Computed values

Compound & Space group & Functional & Result \\
\hline
Mg3RuPd2Sn3 & P-62m & r2SCAN meta-GGA & unit cell volume (9 atoms) 167.0 Å³; volume per atom 18.56 Å³ \\
NbC10F5 & Cmmm & r2SCAN+rVV10 & cell volume (32 atoms) 482.9 Å³ \\
SnGe4S2Se3 & R3m & r2SCAN+rVV10 & cell volume (hexagonal axes) 682.7 Å³; number of formula units Z 3 \\
CdZn5TeS2Se3 & Cm & DFT-LDA & cell volume 536.4 Å³; number of formula units Z 2 \\
GeSnO4 & P21/c & rigid-ion Morse (force field) & unit-cell volume 127.4 Å³; number of formula units Z 2; volume per atom 10.62 Å³ \\
HfO2 & P42/nmc & MACE-MPA-0 (machine-learned potential) & conventional cell volume 67.51 Å³; number of formula units Z 2 \\
NaMg2Pt2 & I4/mmm & r2SCAN meta-GGA & volume of the conventional unit cell (Z = 2) 204.3 Å³ \\
Cs3FeI3Br2F & Pc & r2SCAN+U & cell volume V 839.4 Å³; number of atoms in the cell 20 \\
InGaO & P21/c & r2SCAN meta-GGA & unit cell volume (Z = 24) 1383 Å³ \\
InAlO3 & R3m & LAK & unit cell volume (hexagonal axes, 15 atoms) 166.5 Å³ \\
Mo4C3 & R-3m & MACE-MPA-0 (machine-learned potential) & cell volume (hexagonal axes) 236.3 Å³; number of atoms in the cell 21 \\
Cs2LiTlF6 & Fm-3m & HSEsol & conventional cell volume 656.4 Å³; number of atoms in the cell 40; volume per atom 16.41 Å³ \\
TiSnF6 & R-3 & r2SCAN+rVV10 & unit-cell volume (hexagonal axes) 296.9 Å³; number of formula units Z 3; volume per atom 12.37 Å³ \\
Ta2Nb4HgSn & Pm & DFT (PBE) & unit-cell volume (Z = 1) 149.7 Å³ \\
TaNbN2 & Pmm2 & PET-MAD-S 1.6 (machine-learned potential) & unit cell volume (4 atoms) 43.36 Å³ \\
Cu4Bi3SbS8 & Pm & PET-OMAD-S (machine-learned potential) & cell volume (16 atoms) 333.7 Å³; volume per atom 20.86 Å³ \\
Zr3Mo2Ga3B & P6_3/mcm & DFT (PBEsol) & volume of the unit cell 286.4 Å³; number of atoms in the cell 18; volume per atom 15.91 Å³ \\
TaNbO4 & P2_1/c & MACE-MPA-0 (machine-learned potential) & cell volume V 145.7 Å³; number of formula units Z 2; volume per atom 12.14 Å³ \\
Sc2InYN4 & P4mm & PET-OMAD-S+D3(BJ) (machine-learned potential) & volume of the unit cell (Z = 1) 96.50 Å³; volume per atom 12.06 Å³ \\
PdHg2Zn & Pmm2 & optB88-vdW & unit cell volume 77.10 Å³; number of formula units Z 1 \\
NaCsGeH6 & F-43m & PET-MAD-S 1.6 (machine-learned potential) & volume of the conventional unit cell (36 atoms) 581.4 Å³ \\
RuNiZnGa & F-43m & rVV10 & conventional cell volume 213.4 Å³; number of formula units Z 4 \\
SrLa3Mg2 & P4/mmm & PET-OMat-S (machine-learned potential) & unit-cell volume 216.3 Å³; number of formula units Z 1 \\
TiPtZn & P4/nmm & PET-MAD-S 1.6 (machine-learned potential) & cell volume V 94.53 Å³; number of formula units Z 2 \\
Y2MgGeO6 & P2_1/c & r2SCAN meta-GGA & unit-cell volume (20 atoms) 218.8 Å³; volume per atom 10.94 Å³ \\
TiF & R-3m & r2SCAN+U+rVV10 & unit cell volume (hexagonal axes) 160.8 Å³; number of atoms in the cell 12; volume per atom 13.40 Å³ \\
Zr6CN2 & P4_2/mnm & r2SCAN meta-GGA & volume of the unit cell 296.5 Å³; number of atoms in the cell 18 \\
AlIn3 & Pm-3m & MACE-MPA-0 (machine-learned potential) & cell volume 98.39 Å³; number of formula units Z 1; volume per atom 24.60 Å³ \\
LiSnTa2S4 & R-3m & r2SCAN+rVV10 & unit cell volume (hexagonal axes, 24 atoms) 435.8 Å³ \\
Ni7GaP2 & I4/mmm & r2SCAN meta-GGA & volume of the conventional unit cell 228.1 Å³; number of formula units Z 2; volume per atom 11.40 Å³ \\
Ti3C2Sn MAX phase & P63/mmc & DFT-LDA & unit cell volume 152.2 Å³; number of formula units Z 2 \\
tin antimonide (SnSb) & R3m & optB88-vdW & unit cell volume (hexagonal axes, Z = 6) 426.3 Å³; volume per atom 35.53 Å³ \\